DFT results

## Hf2Nb4Al3C3 [C2/c]
r2SCAN results
resistivity times mean free path along worst axis: 41.1 ×10⁻¹⁶ Ω m²

## Rh9Nb2Sc [P4/mmm, tetragonal]
r2SCAN results
resistivity times mean free path along worst axis: 11.8 ×10⁻¹⁶ Ω m²